DFT results

Task: estimate the MS2 result for cubic AlVO4 (F-43m) ((001)-plane biaxial strain: -2%).
Answer: theoretical min. direct gap 3.856 eV

Experimentally, ZnTiO3 (R-3) has a band gap of 3.1 eV.
Q: What does M11 give for orthorhombic ZnTiO3 (Pnma)?
A: The theoretical min. direct gap is 9.520 eV.

Task: estimate the HISS result for orthorhombic Ba2CdAsBi (Cmc21).
Answer: theoretical min. direct gap 0.601 eV